Simulation summary

WSb2Se5 [#149] / r²SCAN+rVV10 / formation energy per atom -0.4 eV/atom
VTi3C4 [#65] / DFT (r2SCAN) / formation energy per atom -0.9 eV/atom
GaMgLa [#189] / DFT (r2SCAN) / formation energy per atom -0.5 eV/atom
RhCr8 [#139] / DFT (r2SCAN) / formation energy per atom 0.0 eV/atom
Cu4Ni2Y [#139] / hybrid DFT (HSE06) / formation energy per atom -0.1 eV/atom
Cu2SbPS6 [#8] / MACE-MPA-0 (machine-learned potential) / formation energy per atom -0.1 eV/atom
RbCs2AsF6 [#225] / MS-PBEl / formation energy per atom -2.4 eV/atom
WRuO5 [#2] / r²SCAN+rVV10 / formation energy per atom -1.8 eV/atom